Formula  Symmetry  Functional  Formation energy [eV per atom]
LaBiAl2O6  No. 146  MACE-MPA-0 (machine-learned potential)  -2.84